Calculated properties

Formula	Functional	Remark	Result
In0.625Ga0.375P/InP on In0.8125Al0.1875P(001)	HSE06+SOC	-	conduction band discontinuity ΔE_c (positive if higher in InP) -0.133 eV; valence band discontinuity ΔE_v (positive if higher in In₀.₆₂₅Ga₀.₃₇₅P) 0.019 eV; calculated bandgap of In₀.₆₂₅Ga₀.₃₇₅P 1.520 eV; calculated bandgap of InP 1.405 eV
LaYO3/Ba0.5Sr0.5ZrO3 on Ba0.5Sr0.5ZrO3(001)	a dielectric-dependent hybrid+SOC	this method failed a lab check: barrier for electrons	conduction band discontinuity ΔE_c (positive if higher in Ba₀.₅Sr₀.₅ZrO₃) -1.692 eV
MgTe/CdSe0.3125Te0.6875 on MgSe0.125Te0.875(001)	HSE06+SOC	-	conduction band discontinuity ΔE_c (positive if higher in CdSe₀.₃₁₂₅Te₀.₆₈₇₅) -1.383 eV; valence band discontinuity ΔE_v (positive if higher in MgTe) -0.506 eV; calculated bandgap of MgTe 3.015 eV; calculated bandgap of CdSe₀.₃₁₂₅Te₀.₆₈₇₅ 1.126 eV
junction between KTaO₃ and KNbO₃, coherently strained to (001)-oriented CaSnO₃	a dielectric-dependent hybrid+SOC	this method failed a lab check: barrier for electrons	conduction band discontinuity ΔE_c (positive if higher in KNbO₃) -0.670 eV
junction between In₀.₃₁₂₅Ga₀.₆₈₇₅As₀.₀₆₂₅Sb₀.₉₃₇₅ and AlSb, coherently strained to (001)-oriented GaSb	HSE06+SOC	-	conduction band discontinuity ΔE_c (positive if higher in AlSb) 0.625 eV; valence band discontinuity ΔE_v (positive if higher in In₀.₃₁₂₅Ga₀.₆₈₇₅As₀.₀₆₂₅Sb₀.₉₃₇₅) 0.519 eV; calculated bandgap of In₀.₃₁₂₅Ga₀.₆₈₇₅As₀.₀₆₂₅Sb₀.₉₃₇₅ 0.311 eV; calculated bandgap of AlSb 1.46 eV
junction between In₀.₃₁₂₅Al₀.₃₁₂₅Ga₀.₃₇₅P and Ga₀.₆₂₅In₀.₃₇₅P, coherently strained to (001)-oriented GaAs	HSE06+SOC	-	conduction band discontinuity ΔE_c (positive if higher in Ga0.625In0.375P) 0.0515 eV; valence band discontinuity ΔE_v (positive if higher in In₀.₃₁₂₅Al₀.₃₁₂₅Ga₀.₃₇₅P) -0.145 eV; calculated bandgap of In₀.₃₁₂₅Al₀.₃₁₂₅Ga₀.₃₇₅P 2.04 eV; calculated bandgap of Ga0.625In0.375P 1.95 eV
junction between Cd₀.₄₃₇₅Zn₀.₅₆₂₅Se and Mg₀.₁₈₇₅Zn₀.₈₁₂₅Se, coherently strained to (001)-oriented Zn₀.₇₅Cd₀.₂₅Se	HSE06+SOC	-	conduction band discontinuity ΔE_c (positive if higher in Mg0.1875Zn0.8125Se) 0.444 eV; valence band discontinuity ΔE_v (positive if higher in Cd0.4375Zn0.5625Se) 0.186 eV; calculated bandgap of Cd0.4375Zn0.5625Se 1.79 eV; calculated bandgap of Mg0.1875Zn0.8125Se 2.42 eV
junction between Cd₀.₈₇₅Mg₀.₁₂₅Se₀.₂₅Te₀.₇₅ and InSb, coherently strained to (110)-oriented InSb	HSE06+SOC	this method failed a lab check: barrier for electrons	conduction band discontinuity ΔE_c (positive if higher in InSb) -0.269 eV
Al0.1875Ga0.8125N/In0.125Al0.5Ga0.375N on GaN(10−10)	HSE06+SOC	-	conduction band discontinuity ΔE_c (positive if higher in In₀.₁₂₅Al₀.₅Ga₀.₃₇₅N) -0.031 eV; calculated bandgap of Al₀.₁₈₇₅Ga₀.₈₁₂₅N 3.503 eV; calculated bandgap of In₀.₁₂₅Al₀.₅Ga₀.₃₇₅N 3.465 eV
junction between Ge₀.₄₀₆₂₅Si₀.₅₉₃₇₅ and Ge₀.₅₃₁₂₅Si₀.₄₆₈₇₅, coherently strained to (001)-oriented Si₀.₇₈₁₂₅Ge₀.₂₁₈₇₅	HSE06+SOC	-	conduction band discontinuity ΔE_c (positive if higher in Ge0.53125Si0.46875) 0.051 eV; valence band discontinuity ΔE_v (positive if higher in Ge0.40625Si0.59375) -0.124 eV; calculated bandgap of Ge0.40625Si0.59375 0.939 eV; calculated bandgap of Ge0.53125Si0.46875 0.866 eV
junction between Pb₀.₅Sr₀.₅SnO₃ and LaSc₀.₅Al₀.₅O₃, coherently strained to (001)-oriented GdScO₃	a dielectric-dependent hybrid+SOC	this method failed a lab check: barrier for electrons	conduction band discontinuity ΔE_c (positive if higher in LaSc0.5Al0.5O3) 2.484 eV
junction between GaSb₀.₀₆₂₅As₀.₉₃₇₅ and In₀.₁₂₅Ga₀.₈₇₅As₀.₈₇₅P₀.₁₂₅, coherently strained to (001)-oriented AlAs	HSE06+SOC	-	conduction band discontinuity ΔE_c (positive if higher in In₀.₁₂₅Ga₀.₈₇₅As₀.₈₇₅P₀.₁₂₅) -0.0192 eV; valence band discontinuity ΔE_v (positive if higher in GaSb0.0625As0.9375) 0.114 eV; calculated bandgap of GaSb0.0625As0.9375 1.12 eV; calculated bandgap of In₀.₁₂₅Ga₀.₈₇₅As₀.₈₇₅P₀.₁₂₅ 1.21 eV
junction between In₀.₇₅Al₀.₁₈₇₅Ga₀.₀₆₂₅P and Mg₀.₆₈₇₅Zn₀.₃₁₂₅S, coherently strained to (110)-oriented AlAs	HSE06+SOC	this method failed a lab check: barrier for electrons	conduction band discontinuity ΔE_c (positive if higher in Mg0.6875Zn0.3125S) 0.226 eV
junction between Ga₀.₁₈₇₅In₀.₈₁₂₅As and In₀.₆₈₇₅Al₀.₁₂₅Ga₀.₁₈₇₅As₀.₇₅Sb₀.₂₅, coherently strained to (001)-oriented In₀.₆₂₅Al₀.₃₇₅As	HSE06+SOC	-	conduction band discontinuity ΔE_c (positive if higher in In₀.₆₈₇₅Al₀.₁₂₅Ga₀.₁₈₇₅As₀.₇₅Sb₀.₂₅) 0.251 eV; valence band discontinuity ΔE_v (positive if higher in Ga0.1875In0.8125As) -0.226 eV; calculated bandgap of Ga0.1875In0.8125As 0.412 eV; calculated bandgap of In₀.₆₈₇₅Al₀.₁₂₅Ga₀.₁₈₇₅As₀.₇₅Sb₀.₂₅ 0.437 eV
junction between β-Ga2O3 and β-Ga1.75In0.25O3, coherently strained to (010)-oriented β-Ga1.75In0.25O3	a dielectric-dependent hybrid+SOC	-	conduction band discontinuity ΔE_c (positive if higher in β-Ga1.75In0.25O3) -0.180 eV; calculated bandgap of β-Ga₂O₃ 4.856 eV; calculated bandgap of β-Ga1.75In0.25O3 4.747 eV
junction between Ga₀.₅In₀.₅P and In₀.₃₇₅Al₀.₆₂₅As₀.₈₁₂₅P₀.₁₈₇₅, coherently strained to (001)-oriented GaAs	HSE06+SOC	-	conduction band discontinuity ΔE_c (positive if higher in In₀.₃₇₅Al₀.₆₂₅As₀.₈₁₂₅P₀.₁₈₇₅) 0.0370 eV; valence band discontinuity ΔE_v (positive if higher in Ga0.5In0.5P) -0.177 eV; calculated bandgap of Ga0.5In0.5P 1.94 eV; calculated bandgap of In₀.₃₇₅Al₀.₆₂₅As₀.₈₁₂₅P₀.₁₈₇₅ 1.80 eV
junction between Ga₀.₄₃₇₅Al₀.₅₆₂₅As and Ga₀.₃₁₂₅Al₀.₆₈₇₅P, coherently strained to (001)-oriented GaAs	HSE06+SOC	-	conduction band discontinuity ΔE_c (positive if higher in Ga0.3125Al0.6875P) -0.510 eV; valence band discontinuity ΔE_v (positive if higher in Ga0.4375Al0.5625As) 0.393 eV; calculated bandgap of Ga0.4375Al0.5625As 1.956 eV; calculated bandgap of Ga0.3125Al0.6875P 1.838 eV
junction between Ge and Ga₀.₆₈₇₅Al₀.₃₁₂₅As, coherently strained to (110)-oriented Ge	HSE06+SOC	this method failed a lab check: barrier for electrons	conduction band discontinuity ΔE_c (positive if higher in Ga0.6875Al0.3125As) 0.213 eV
SrSnO3/K0.5Na0.5NbO3 on Ba0.5Pb0.5Hf0.25Ti0.75O3(001)	a dielectric-dependent hybrid+SOC	this method failed a lab check: barrier for electrons	conduction band discontinuity ΔE_c (positive if higher in K₀.₅Na₀.₅NbO₃) -0.791 eV
Si0.0625Ge0.9375/Si0.4375Ge0.5625 on Si0.375Ge0.625(001)	HSE06+SOC	-	conduction band discontinuity ΔE_c (positive if higher in Si₀.₄₃₇₅Ge₀.₅₆₂₅) -0.212 eV; valence band discontinuity ΔE_v (positive if higher in Si₀.₀₆₂₅Ge₀.₉₃₇₅) 0.371 eV; calculated bandgap of Si₀.₀₆₂₅Ge₀.₉₃₇₅ 0.769 eV; calculated bandgap of Si₀.₄₃₇₅Ge₀.₅₆₂₅ 0.929 eV
junction between GaSb₀.₇₅As₀.₂₅ and GaSb₀.₅As₀.₅, coherently strained to (001)-oriented InP	HSE06+SOC	-	conduction band discontinuity ΔE_c (positive if higher in GaSb0.5As0.5) -0.139 eV; valence band discontinuity ΔE_v (positive if higher in GaSb0.75As0.25) 0.246 eV; calculated bandgap of GaSb0.75As0.25 0.634 eV; calculated bandgap of GaSb0.5As0.5 0.741 eV
Al0.625Ga0.375As/AlAs0.375P0.625 on AlAs0.6875P0.3125(001)	HSE06+SOC	-	conduction band discontinuity ΔE_c (positive if higher in AlAs₀.₃₇₅P₀.₆₂₅) -0.408 eV; valence band discontinuity ΔE_v (positive if higher in Al₀.₆₂₅Ga₀.₃₇₅As) 0.515 eV; calculated bandgap of Al₀.₆₂₅Ga₀.₃₇₅As 1.875 eV; calculated bandgap of AlAs₀.₃₇₅P₀.₆₂₅ 1.981 eV
junction between β-Ga₁.₂₅Al₀.₇₅O₃ and β-Al₁.₅In₀.₂₅Ga₀.₂₅O₃, coherently strained to (−201)-oriented β-Ga₂O₃	a dielectric-dependent hybrid+SOC	-	conduction band discontinuity ΔE_c (positive if higher in β-Al₁.₅In₀.₂₅Ga₀.₂₅O₃) 0.444 eV; calculated bandgap of β-Ga1.25Al0.75O3 5.73 eV; calculated bandgap of β-Al₁.₅In₀.₂₅Ga₀.₂₅O₃ 6.25 eV
junction between MgSe₀.₁₈₇₅S₀.₈₁₂₅ and Al₀.₇₅In₀.₂₅As, coherently strained to (110)-oriented GaAs	HSE06+SOC	this method failed a lab check: barrier for electrons	conduction band discontinuity ΔE_c (positive if higher in Al0.75In0.25As) -0.176 eV
junction between GaP₀.₃₁₂₅As₀.₆₈₇₅ and Al₀.₃₇₅In₀.₆₂₅P, coherently strained to (001)-oriented GaAs	HSE06+SOC	-	conduction band discontinuity ΔE_c (positive if higher in Al0.375In0.625P) 0.118 eV; valence band discontinuity ΔE_v (positive if higher in GaP0.3125As0.6875) 0.518 eV; calculated bandgap of GaP0.3125As0.6875 1.550 eV; calculated bandgap of Al0.375In0.625P 2.185 eV
junction between Ga₀.₀₆₂₅Al₀.₉₃₇₅Sb and Al₀.₃₇₅In₀.₆₂₅Sb, coherently strained to (001)-oriented In₀.₂₅Al₀.₇₅Sb	HSE06+SOC	-	conduction band discontinuity ΔE_c (positive if higher in Al0.375In0.625Sb) -0.224 eV; valence band discontinuity ΔE_v (positive if higher in Ga0.0625Al0.9375Sb) -0.291 eV; calculated bandgap of Ga0.0625Al0.9375Sb 1.320 eV; calculated bandgap of Al0.375In0.625Sb 0.805 eV
junction between Zn₀.₉₃₇₅Hg₀.₀₆₂₅Te and MgSe₀.₀₆₂₅S₀.₉₃₇₅, coherently strained to (001)-oriented InP	HSE06+SOC	-	conduction band discontinuity ΔE_c (positive if higher in MgSe0.0625S0.9375) -0.0372 eV; valence band discontinuity ΔE_v (positive if higher in Zn0.9375Hg0.0625Te) 2.34 eV; calculated bandgap of Zn0.9375Hg0.0625Te 1.81 eV; calculated bandgap of MgSe0.0625S0.9375 4.12 eV
junction between AlSb₀.₁₂₅As₀.₈₇₅ and GaSb₀.₁₂₅As₀.₈₇₅, coherently strained to (110)-oriented GaAs	HSE06+SOC	-	conduction band discontinuity ΔE_c (positive if higher in GaSb0.125As0.875) -0.030 eV; valence band discontinuity ΔE_v (positive if higher in AlSb0.125As0.875) -0.496 eV; calculated bandgap of AlSb0.125As0.875 1.599 eV; calculated bandgap of GaSb0.125As0.875 1.073 eV
junction between Al₀.₉₃₇₅In₀.₀₆₂₅Sb and In₀.₅Ga₀.₅As₀.₄₃₇₅Sb₀.₅₆₂₅, coherently strained to (001)-oriented GaSb	HSE06+SOC	-	conduction band discontinuity ΔE_c (positive if higher in In₀.₅Ga₀.₅As₀.₄₃₇₅Sb₀.₅₆₂₅) -0.928 eV; valence band discontinuity ΔE_v (positive if higher in Al0.9375In0.0625Sb) -0.170 eV; calculated bandgap of Al0.9375In0.0625Sb 1.402 eV; calculated bandgap of In₀.₅Ga₀.₅As₀.₄₃₇₅Sb₀.₅₆₂₅ 0.305 eV
InAs0.6875P0.3125/In0.125Ga0.875As0.25Sb0.75 on InP(001)	HSE06+SOC	-	conduction band discontinuity ΔE_c (positive if higher in In₀.₁₂₅Ga₀.₈₇₅As₀.₂₅Sb₀.₇₅) 0.538 eV; valence band discontinuity ΔE_v (positive if higher in InAs₀.₆₈₇₅P₀.₃₁₂₅) -0.709 eV; calculated bandgap of InAs₀.₆₈₇₅P₀.₃₁₂₅ 0.631 eV; calculated bandgap of In₀.₁₂₅Ga₀.₈₇₅As₀.₂₅Sb₀.₇₅ 0.460 eV
junction between Al₀.₅₆₂₅Ga₀.₄₃₇₅As₀.₁₈₇₅Sb₀.₈₁₂₅ and Al₀.₇₅Ga₀.₂₅As₀.₅Sb₀.₅, coherently strained to (001)-oriented InP	HSE06+SOC	-	conduction band discontinuity ΔE_c (positive if higher in Al₀.₇₅Ga₀.₂₅As₀.₅Sb₀.₅) 0.026 eV; valence band discontinuity ΔE_v (positive if higher in Al₀.₅₆₂₅Ga₀.₄₃₇₅As₀.₁₈₇₅Sb₀.₈₁₂₅) 0.398 eV; calculated bandgap of Al₀.₅₆₂₅Ga₀.₄₃₇₅As₀.₁₈₇₅Sb₀.₈₁₂₅ 1.133 eV; calculated bandgap of Al₀.₇₅Ga₀.₂₅As₀.₅Sb₀.₅ 1.557 eV
junction between Zn₀.₆₈₇₅Mg₀.₃₁₂₅Se₀.₆₂₅Te₀.₃₇₅ and MgSe, coherently strained to (110)-oriented InP	HSE06+SOC	-	conduction band discontinuity ΔE_c (positive if higher in MgSe) 0.244 eV; valence band discontinuity ΔE_v (positive if higher in Zn₀.₆₈₇₅Mg₀.₃₁₂₅Se₀.₆₂₅Te₀.₃₇₅) 1.178 eV; calculated bandgap of Zn₀.₆₈₇₅Mg₀.₃₁₂₅Se₀.₆₂₅Te₀.₃₇₅ 2.111 eV; calculated bandgap of MgSe 3.533 eV